Calculated properties

Within HSE06, RbBiO3 (R-3, rhombohedral) is found to have an average volume per atom of 18.3 Å3/atom.

Within r2SCAN+U, SrVF6 (P-1, triclinic) is found to have an energy above hull (E_hull) of 0.0 meV/atom and a volumetric mass density of 4.19 g/cm^3.

Sc7GaS5 (Cmcm, orthorhombic) was studied in r2SCAN, where its shear modulus of elasticity equals 54.0 GPa, its tensile modulus equals 137 GPa, its Poisson's coefficient ν equals 0.27, its volumetric mass density equals 3.73 g/cm^3, its bulk modulus equals 97.5 GPa and its universal anisotropy factor A_U equals 0.42.

Within PET-OMAD-S (machine-learned potential), Be2SnSiP4 (I-4, tetragonal) is found to have a bulk modulus B_0 of 83 GPa.